Calculated properties

monoclinic Nb3Rh7 (#12) | r²SCAN | cell volume V: 295.6 Å³ | number of atoms in the cell: 20 | volume per atom: 14.78 Å³
tetragonal RhZn2Al (#139) | r²SCAN | cell volume V (Z = 2): 108.5 Å³
AuCrO4 (P-1) | r2SCAN+U | cell volume V (12 atoms): 137.5 Å³ | volume per atom: 11.46 Å³
tetragonal AgGeSeF (#129) | r²SCAN | cell volume V (Z = 2): 140.8 Å³
rhombohedral CsK2InCl6 (#148) | BLYP | cell volume V (hexagonal axes, Z = 3): 1139 Å³ | volume per atom: 37.98 Å³
tetragonal V2Se (#129) | r2SCAN+D3(BJ) | cell volume V: 92.97 Å³ | number of formula units Z: 2
CaSn2As (P4/mmm) | SOGGA | cell volume V (Z = 1): 94.52 Å³ | volume per atom: 23.63 Å³
B1 InAs | r2SCAN-L | cell volume V: 186.2 Å³ | number of atoms in the cell: 8